DFT results

According to PET-MAD-S 1.6+D3(BJ) (machine-learned potential), Al3P2As (P63mc, no. 186) has a min. optical phonon freq. at Γ (imag. as negative) of 51.58 1/cm, a κl,avg (300 K) of 61.89 W/mK, a lattice thermal conductivity κ⊥ (normal to c) at 300 K of 71.82 W/mK, a c-axis lattice thermal conductivity at 300 K of 42.03 W/mK and an orientation-averaged phonon thermal conductivity at 300 K for isotopically pure material of 61.89 W/mK.

According to r2SCAN, Ba3Sr6Pt (R-3m, no. 166) has a net magnetic moment μ of 0.14 μB/atom.

At the r2SCAN level, La4Sb3 (I-43d) shows a ħω_ph at 50% of cumulative ρ(77 K) of 8.7 meV.

At the r2SCAN level, LaAsO4 (I41/amd) (on the lattice of LaVO4) (remark: doubtful) shows a hole effective mass (harmonic mean over directions) of 4.037 mₑ.

According to PBEsol, Ca3ReO6 (P21/c, no. 14) has an electronic DOS in a window of about ±0.4 eV centered on the Fermi energy of 0.432 states/eV per atom, a near-EF spin polarization of 52.93 % and a maximum site-projected spin moment of 0.499 μ_B.

At the r2SCAN + spin-orbit coupling level, Co3Pd (P63/mmc, no. 194) shows an orbital contribution to the Co magnetic moment with spins oriented along the c axis of 0.071 μ_B and an orbital moment μL of Co for spins parallel to the a axis of 0.079 μ_B.

At the r2SCAN level, K4BaU3O12 (Im-3m, no. 229) shows a U–O nearest-neighbor distance of 1.91 Å, a Ba–O nearest-neighbor distance of 2.51 Å and a K–O nearest-neighbor distance of 3.12 Å.

At the r2SCAN level, SrCo2Al3 (Cmcm, no. 63) shows a resistivity × MFP, worst axis of 46.6 ×10⁻¹⁶ Ω m².

At the HSE06+D3 level, a sheet of PbZnSeTe (P3m1) (3 layers) shows a cleaving energy of 0.31 J/m².

According to r2SCAN+U+rVV10, Sr2FeO3I (P4/nmm, no. 129) has an absolute value of the spin moment μS at the Fe site (SOC included) of 3.76 μ_B.

At the r2SCAN + spin-orbit coupling level, hole carriers in BiGaO3 (P4mm, no. 99) shows a Seebeck coefficient α for a doping density of 1e+18/cm³ at 600 K of 662 μV/K, a Seebeck coefficient α for a doping density of 1e+19/cm³ at 600 K of 464 μV/K, a Seebeck coefficient α for a doping density of 1e+20/cm³ at 600 K of 271 μV/K and a Seebeck coefficient α for a doping density of 1e+21/cm³ at 600 K of 111 μV/K.

At the r2SCAN level, Mn3B (Cmcm) shows a B0 of 112 GPa.